First-principles data

| Compound | Symmetry | Functional | Result |
|---|---|---|---|
| intermetallic Cs₂SrSn₄ | Cmcm, orthorhombic | PBE | cell volume 1410 Å³; number of atoms in the cell 28 |
| RuTeSe | Pmn2₁, orthorhombic | PBEsol | cell volume 121.3 Å³; number of formula units Z 2 |